Simulation summary

Formula & Space group & System & Functional & Electron mobility along the highest-mobility axis (full matrix elements) [cm²/(V s)] & μ_e ⊥ c (tetragonal, trigonal or hexagonal) [cm²/(V s)] & μ_e ∥ c in a uniaxial crystal [cm²/(V s)] & Weighted electron mobility μ(m*_DOS/m_e)^(3/2) [cm²/(V s)] & Electron momentum relaxation time [fs] & Thermopower magnitude at an electron density of 10¹⁸ cm⁻³ from the same model [μV/K] \\
\hline
tetragonal Ag2Cu2TiS4 & I-42m, No. 121 & carriers: both & PBEsol, with HSE06's band energies & 59 & 57 & 59 & 18 & 16 & 400 \\